{"formula": "Rb2CuCr4O14·2H2O", "sg": "P-1", "xc": "DFT (r2SCAN)", "electron band mass [m_e]": 26.00}
{"formula": "YAuGa", "sg": "P63/mmc", "xc": "SCAN", "calculated bandgap [eV]": 0.00}